We ran HSE06 hybrid DFT on a Si substitutional on Ga in ordered In$_{0.5}$Ga$_{1.5}$O$_{3}$ (P-1, triclinic) (Wyckoff 2i, at 0.11 0.17 0.71 in direct coordinates) (remark: further charges may be stable) and found that its trap level E$_{t}$ − E$_{v}$ (+/0) is 3.73 eV and its trap depth E$_{c}$ − E$_{t}$ (+/0) is 0.03 eV.

We ran a dielectric-dependent hybrid + spin-orbit coupling on CaSnO3/La0.5Y0.5ScO3 on CaSnO3(001) and found that its valence band offset ΔE$_{v}$ (positive if lower in La$_{0.5}$Y$_{0.5}$ScO$_{3}$) is -0.873 eV, its calculated bandgap of CaSnO$_{3}$ is 4.986 eV and its calculated bandgap of La$_{0.5}$Y$_{0.5}$ScO$_{3}$ is 6.349 eV.

We ran r²SCAN+rVV10 on cubic La (100) on top of cubic KMgF$_{3}$ (100) (remark: this method failed a lab check: work of separation) and found that its work of interfacial separation is 0.569 J m⁻².

We ran r²SCAN+rVV10 with HSE06 band edges on P-3m1 SrMg2Bi2(10-11) on I-42d CuGaTe2(103) and found that its conduction band offset ΔE$_{c}$ (positive if lower in CuGaTe$_{2}$) is -0.39 eV.

When the (100) facet of LaIrO$_{3}$ (lanthanum iridium oxide) (Pnma, orthorhombic) is calculated with r2SCAN meta-GGA, the surface formation energy is 1.49 J m⁻².

When Nb₂AuN (Cmcm, orthorhombic) is calculated with r2SCAN meta-GGA, the lightness (L*) is 80, the CIELAB a* is 1, the color parameter b* is 4 and the CIELAB chroma is 4.

When Cu$_{2}$K$_{2}$GeS$_{4}$ (P2/c, monoclinic) is calculated with r2SCAN meta-GGA, the electron–LO-phonon coupling constant α$_{e}$ is 1.65, the electron polaron binding energy is 39 meV, the polaron-renormalized electron effective mass is 0.58 m_e, the hole Fröhlich parameter α$_{h}$ is 4.12, the stabilisation energy of the hole polaron is 100 meV and the mean LO phonon frequency ω$_{LO}$ is 23 meV.

We ran r2SCAN meta-GGA on MgCd$_{2}$WO$_{6}$ (magnesium cadmium tungsten oxide) (R3, rhombohedral) (keeping the MgZn$_{2}$WO$_{6}$ lattice) (remark: without LO-TO splitting) and found that its highest-frequency Γ mode without LO–TO splitting is 896 cm^-1.

When K3TeO3F3 (R3) is calculated with SevenNet-l3i5 (machine-learned potential) (remark: without LO-TO splitting), the highest-frequency Γ mode without LO–TO splitting is 742 cm^-1.

We ran r2SCAN meta-GGA on Zn2Ga (Fd-3m) and found that its D(E$_{F}$) is 0.28 per eV per atom.

When TiAuAl (F-43m) (temperature: 300, bands: hse06, carriers: holes, doping: 19) is calculated with phonons at Γ and the response to a field (r²SCAN), the ε$_{static}$ as supplied to AMSET is 26.4 and the effective PO phonon energy ħω_PO is 31 meV.

We ran PET-OMAD-S (machine-learned potential) on Al$_{2}$GaP$_{3}$ (aluminum gallium phosphide) (C2/m, monoclinic) and found that its atomic volume is 16.1 Å3/atom.